{"compound": "TaRe2S4Se2", "space_group": "No. 156", "method": "r2SCAN+D3(BJ)", "calculated band gap [eV]": 0.00}
{"compound": "GaAl2Sb3", "space_group": "No. 119", "system": "at 1 gigapascals", "method": "GW (G0W0 from r2SCAN)", "calculated band gap [eV]": 1.55}
{"compound": "PbPdBr5", "space_group": "No. 15", "method": "r2SCAN+rVV10", "calculated band gap [eV]": 0.08}
{"compound": "BaHfSb2", "space_group": "No. 166", "method": "HSE06", "calculated band gap [eV]": 0.00}
{"compound": "BaCm(PO4)2", "space_group": "No. 15", "method": "HSE06", "calculated band gap [eV]": 0.28}
{"compound": "Y3Tl", "space_group": "No. 221", "method": "OFR2", "calculated band gap [eV]": 0.00}
{"compound": "MgRuSn", "space_group": "No. 43", "method": "r2SCAN", "calculated band gap [eV]": 0.00}
{"compound": "AgZnF3", "space_group": "No. 127", "method": "r2SCAN", "calculated band gap [eV]": 1.84}
{"compound": "FePd2Cu", "space_group": "P4/mmm", "system": "(110) surface, 7.7 Å film", "method": "PBEsol", "calculated band gap [eV]": 0.00}
{"compound": "Sc7ZrN8", "space_group": "P-43m", "system": "no spin", "method": "r2SCAN", "calculated band gap [eV]": 0.00}
{"compound": "Cd2ZnHgTe4", "space_group": "No. 25", "method": "PBEsol", "calculated band gap [eV]": 0.31}
{"compound": "LaPt3Ga2", "space_group": "No. 191", "method": "r2SCAN", "calculated band gap [eV]": 0.00}
{"compound": "vanadium oxydifluoride", "space_group": "No. 1", "method": "HSE06", "calculated band gap [eV]": 2.47}
{"compound": "Ga2PbTe4", "space_group": "No. 12", "method": "HSE06", "remark": "doubtful", "calculated band gap [eV]": 0.36}
{"compound": "InGaPSb", "space_group": "No. 160", "system": "lattice parameters set to InAlPSb values", "method": "r2SCAN", "calculated band gap [eV]": 0.00}
{"compound": "nickel tantalate", "space_group": "No. 65", "method": "rMS-RPBEl", "remark": "not the ground state", "calculated band gap [eV]": 1.16}
{"compound": "Hf2IrAl3", "space_group": "No. 11", "method": "r2SCAN", "calculated band gap [eV]": 0.00}
{"compound": "HfTa3C4", "space_group": "No. 221", "method": "r2SCAN", "calculated band gap [eV]": 0.00}
{"compound": "L12 TiCo3", "space_group": "No. 221", "method": "PBEsol+DMFT", "calculated band gap [eV]": 0.00}
{"compound": "W3CrO12", "space_group": "No. 8", "system": "at 20 gigapascals", "method": "rev-vdW-DF2", "calculated band gap [eV]": 1.04}
{"compound": "RuPt2PdSi4", "space_group": "No. 6", "method": "PBEsol", "calculated band gap [eV]": 0.00}
{"compound": "Si2SO3", "space_group": "C2", "system": "C2 order with 38% unlike pairs", "method": "HSE06", "calculated band gap [eV]": 5.98}
{"compound": "Ca2SSe", "space_group": "No. 160", "system": "lattice parameters set to Sr2SSe values", "method": "vdW-DF3-opt1", "calculated band gap [eV]": 2.30}
{"compound": "Pb3Zn4S3Te4", "space_group": "No. 160", "system": "lattice parameters set to Cd3Zn4S3Te4 values", "method": "PBEsol", "calculated band gap [eV]": 0.00}